Computed values

crystal	symmetry	method	remark	result
GeSb2S4	R3m	r²SCAN+rVV10	-	volume of the conventional unit cell (hexagonal axes) 488.2 Å³; number of formula units Z 3
Ta4AlSn	I422	r²SCAN+SOC	-	cell volume V (Z = 2) 218.6 Å³
La2RuRhGe2	P-4m2	r2SCAN	-	conventional cell volume 132.3 Å³; number of atoms in the cell 6
Y2Pd4SnSi3	Amm2	optB88-vdW	-	unit cell volume 370.2 Å³; number of formula units Z 2
La3Cu	Pnma	PBEsol	-	unit-cell volume 469.4 Å³; number of formula units Z 4
ScInGa2Al2N6	Cm	PET-OMat-S (machine-learned potential)	-	unit cell volume (Z = 2) 300.3 Å³; volume per atom 12.51 Å³
Sc4InGaN6	C2/m	PET-MAD-S 1.6 (machine-learned potential)	-	unit cell volume (Z = 2) 270.3 Å³
Be4B	P4/nmm	revPBE+D3	-	unit-cell volume (10 atoms) 72.30 Å³; volume per atom 7.230 Å³
AuNiBi2	P-3m1	SevenNet-l3i5 (machine-learned potential)	-	unit-cell volume 91.76 Å³; number of atoms in the cell 4
Hf2N2Se	P63/mmc	r2SCAN	-	volume of the conventional unit cell 149.3 Å³; number of atoms in the cell 10
HfCoNiSi2	I-4m2	HSE12	-	cell volume V 135.2 Å³; number of formula units Z 2
Ba2PbSn3O9	P4/mmm	SevenNet-0 (machine-learned potential)	-	unit cell volume 217.2 Å³; number of formula units Z 1; volume per atom 14.48 Å³
Y3AlO6	R3	PBEsol	-	unit cell volume (hexagonal axes) 373.9 Å³; number of formula units Z 3
Ga3AlP3As	Pm	rMS-RPBEl	-	unit cell volume 171.1 Å³; number of formula units Z 1
AlB2-type NbB2	-	r²SCAN-L	-	volume of the unit cell (Z = 1) 27.78 Å³
delafossite LaCuO2	-	PBE+U	-	cell volume V (hexagonal axes, 12 atoms) 223.6 Å³; volume per atom 18.63 Å³
ReAlPb	I4mm	WC	-	volume of the unit cell (Z = 2) 105.0 Å³
CsLi2F3	I4/mmm	PET-MAD-S 1.6 (machine-learned potential)	-	cell volume (12 atoms) 161.0 Å³
Mg3ZnO4	P3m1	LDA	-	volume of the conventional unit cell 92.10 Å³; number of formula units Z 1
AgS4Br	I41/a	PBEsol	-	volume of the unit cell 601.9 Å³; number of atoms in the cell 24
PtRuNi2Si4	Pm	r2SCAN	-	unit cell volume (Z = 1) 105.9 Å³; volume per atom 13.23 Å³
AgInGa4Te4Se4	P-42m	LDA	-	unit cell volume (14 atoms) 383.6 Å³; volume per atom 27.40 Å³
SnF4	I4/mmm	r²SCANh	-	volume of the conventional unit cell (Z = 2) 129.5 Å³
ScZr4TiGe4	P4/m	AM05	-	cell volume 185.7 Å³; number of formula units Z 1
Ga2O3	P-3m1	SevenNet-l3i5+D3(BJ) (machine-learned potential)	doubtful: it relaxed to a cell whose proportions differ from the given one's by over 8%	conventional cell volume 53.35 Å³; number of formula units Z 1; volume per atom 10.67 Å³
CuZnSc2GaO6	P21/m	r2SCAN	-	volume of the conventional unit cell (Z = 2) 261.8 Å³
ScRhAu2	P4/mmm	HSE06	-	volume of the unit cell (4 atoms) 66.05 Å³
RbTaSe3	Cmc21	r²SCAN+rVV10	-	cell volume V 568.6 Å³; number of atoms in the cell 20; volume per atom 28.43 Å³
Cs3Fe4(PO4)4	P1	r2SCAN	-	unit cell volume 463.0 Å³; number of atoms in the cell 27
LaIrGeO	P4/nmm	r2SCAN	-	unit cell volume (Z = 2) 147.8 Å³
MgGa2SnN4	I-42m	TM	-	unit cell volume 201.6 Å³; number of formula units Z 2
LaNi2AsN	Cmcm	r2SCAN	-	unit cell volume (Z = 4) 291.4 Å³